First-principles data

Calculations on the (0 0 1) surface of intermetallic Ta3VNi2 (Fmm2) with r2SCAN yield a γ_surf of 2.73 J m⁻². Calculations on the (10-11) surface of SrCu2Ga (R-3m) (ending in half a plane of Ga over Cu) with r2SCAN yield a γ_surf of 1.16 J m⁻². Calculations on the (1 1 6) surface of BeSiSb2 (I-42d) with r2SCAN+rVV10 yield a γ_surf of 0.94 J m⁻². With r2SCAN, we obtain for the (10-14) surface of SrSnS2 (strontium tin sulfide) (R-3m) a γ_surf of 0.24 J m⁻².